Computed values

Sc(ClO₄)₂(OH)·H₂O [P2₁/c, #14] by r²SCAN+rVV10 -> elastic stiffness C11 20.0 GPa, elastic stiffness C12 10.4 GPa, elastic stiffness C13 19.6 GPa, elastic stiffness C22 50.2 GPa, elastic stiffness C23 22.2 GPa, elastic stiffness C33 49.6 GPa